According to r2SCAN, monoclinic Zn$_2$TeF$_8$ (No. 12) has an occupation n_3d per Zn atom of 10, a band center ε_3d − E$_{VBM}$ of occupied Zn states of -4.27 eV, an occupation n_5s per Te atom of 1.8, a band center ε_5s − E$_{VBM}$ of occupied Te states of -8.28 eV, an occupation n_5p per Te atom of 1.3 and a band center ε_5p − E$_{VBM}$ of occupied Te states of -6.51 eV.